r²SCAN+rVV10 predicts that YThSbAs in R3m, rhombohedral has a unit cell volume (hexagonal axes, 12 atoms) of 337.4 Å³.

r2SCAN meta-GGA gives IrZn₂ in I4/mmm, tetragonal a unit cell volume of 81.54 Å³ and a number of atoms in the cell of 6.

PET-OMat-S (machine-learned potential) gives TaNbB₄ in Cmmm, orthorhombic a unit cell volume of 445.5 Å³ and a number of atoms in the cell of 48.

DFT (PBE) gives NbP₂ in C2/m, monoclinic a unit cell volume of 193.0 Å³ and a number of formula units Z of 4.